CaYTi2O6 in Pc
functional: r2SCAN+U
saturation magnetisation μ_0M_s: 0.10 T